MnP4O11 in P-1; r2SCAN+U (remark: the magnetic order is undecided); total magnetic moment 0.00 μB per formula unit
trigonal In₉B₂₈N₃₇ in P3, No. 143; r²SCAN; total spin moment 0.00 μB/formula unit